Calculated properties

langasite-type Sr3Al3TaSi2O14
functional: HSE06
calculated band gap: 6.41 eV

Cd1 Mg1 Te6 Zn4 in No. 25
functional: DD-RSH-CAM
calculated band gap: 2.47 eV

Pt2 Se5 Te1 Ti1 in No. 8, in the unit cell of ZrPt2Se5Te
functional: HSE06
calculated band gap: 0.71 eV

UPtSn in F-43m
functional: r2SCAN+rVV10
calculated band gap: 0.00 eV

Nb2GaC MAX phase in P63/mmc, +2.4% biaxial strain in the (10-10) plane
functional: GAM
calculated band gap: 0.00 eV

Cl6 Mn1 Rb2 in No. 225
functional: HSE06
calculated band gap: 2.17 eV

Ag2 Ca3 Ga1 in No. 65
functional: LDA
calculated band gap: 0.00 eV

Cs2NaCrI6 in P-3m1
functional: HSE06
calculated band gap: 1.95 eV